According to r2SCAN+U+rVV10, the (20-1) surface plane of CuSe2O6 (Cc) (remark: perhaps lowered by a distortion) has a surface energy of 0.4 J/m2.
According to r2SCAN+rVV10, the (10-1) surface of Ti5NbC3 (C2/m) has a surface energy of 3.0 J/m2.
At the r2SCAN meta-GGA level, the (10-14) surface plane of Mg2SeS (R-3m) (outermost layer Mg2SeS, subsurface Mg2SeS) shows a surface energy of 0.4 J/m2.
At the r2SCAN+SOC level, the (101) surface plane of La4Ba (I4/mmm) (film thickness 3.7 Å) (remark: doubtful: it includes the strain energy of another functional's geometry) shows a surface energy of 0.7 J/m2.
According to r2SCAN+rVV10, the (10-2) surface plane of Cr11Mo5 (Pm) has a surface energy of 3.2 J/m2.
According to WC, the (010) surface plane of yttrium(III) selenide (Y2Se3) (C2/c) (film thickness 6.0 Å) (remark: doubtful: it includes the strain energy of another functional's geometry) has a surface energy of 0.5 J/m2.
According to r2SCAN meta-GGA, the (401) surface of Sc8RuAg2 (C2/m) has a surface energy of 1.3 J/m2.
At the r2SCAN+rVV10 level, the (001) surface of Ga7AsSe20 (Cm) shows a surface energy of 0.2 J/m2.
At the r2SCAN meta-GGA level, the (10-14) surface plane of boron carbide (B13C2) shows a surface energy of 2.7 J/m2.
According to r2SCAN meta-GGA, the (010) surface plane of Pt3B (Imm2) (outermost layer Pt, subsurface PtB) has a surface energy of 1.6 J/m2.
At the r2SCAN meta-GGA level, the (10-10) surface plane of In3Rh2Ti3 (P-62m) (outermost layer half a plane of TiIn, subsurface In) shows a surface energy of 1.5 J/m2.
At the r2SCAN meta-GGA level, the (112) surface plane of CdAgPd2 (I4/mmm) shows a surface energy of 1.2 J/m2.
According to r2SCAN+U, the (110) surface plane of chromium niobate (CrNbO4) (C2/m) (outermost layer O, subsurface O and Cr) has a surface energy of 1.0 J/m2.
According to r2SCAN meta-GGA, the (114) surface plane of CuHfSi (I4/mmm) has a surface energy of 2.2 J/m2.
At the SCAN+rVV10 level, the (100) surface of BaRu2O6 (Pbam) (12.0 Å film) (remark: doubtful: it includes the strain energy of another functional's geometry) shows a surface energy of 1.0 J/m2.
At the r2SCAN meta-GGA level, the (01-12) surface plane of Os2Ba6ON6 (R-3) (outermost layer half a plane of O, subsurface 2 Ba) shows a surface energy of 0.7 J/m2.
At the r2SCAN meta-GGA level, the (331) surface plane of MoW15B16 (C2) shows a surface energy of 2.6 J/m2.
According to HSE06 hybrid DFT, the (101) surface plane of NbTa2O6 (P42/mnm) (film thickness 8.6 Å) (remark: doubtful: it includes the strain energy of another functional's geometry) has a surface energy of 1.6 J/m2.
At the r2SCAN meta-GGA level, the (100) surface plane of W2AlLiN4 (Pnnm) shows a surface energy of 2.9 J/m2.
At the r2SCAN+rVV10 level, the (100) surface plane of SnGe9 (P2/c) (remark: may be polar) shows a surface energy of 1.2 J/m2.
According to r2SCAN meta-GGA, the (111) surface plane of Ni2SrP4 (Fddd) (outermost layer Sr, subsurface 2 P) has a surface energy of 0.9 J/m2.
According to DFT-LDA, the (10-10) surface of Fe3As (P63/mmc) (4.3 Å film) (remark: doubtful: it includes the strain energy of another functional's geometry) has a surface energy of 1.9 J/m2.
At the r2SCAN+rVV10 level, the (100) surface plane of CdHg2Mg2Se5 (I-4m2) shows a surface energy of 0.5 J/m2.
At the r2SCAN+D4 level, the (100) surface plane of BiSrLi (Pnma) (film thickness 16.2 Å) (remark: doubtful: the cells may differ in a second way, such as a distortion that only some of them made, so their differences needn't come from the stated change) shows a surface energy of 0.8 J/m2.
According to r2SCAN meta-GGA, the (10-14) surface plane of Al2RhFe4 (R-3m) has a surface energy of 2.2 J/m2.
At the r2SCAN+rVV10 level, the (001) surface plane of Ta5Mn2S10 (C2221) shows a surface energy of 0.9 J/m2.
At the optB88-vdW level, the (110) surface plane of CaBa3 (P4/mmm) (film thickness 13.5 Å) (remark: doubtful: it includes the strain energy of another functional's geometry) shows a surface energy of 0.4 J/m2.
According to r2SCAN+rVV10, the (001) surface plane of BiTl3Cl6 (P42/m) (outermost layer 2 Cl, subsurface Tl3BiCl2) has a surface energy of 0.2 J/m2.
At the r2SCAN meta-GGA level, the (110) surface of Au2MnAl (Fm-3m) (ending in Au2MnAl over Au2MnAl) shows a surface energy of 1.0 J/m2.
At the r2SCAN meta-GGA level, the (10-11) surface of KBO2 (R-3c) shows a surface energy of 0.3 J/m2.
At the r2SCAN+rVV10 level, the (310) surface of Cd2Sn2SbP3 (C2) shows a surface energy of 0.8 J/m2.
According to r2SCAN meta-GGA, the (110) surface plane of α-Ta3P has a surface energy of 2.2 J/m2.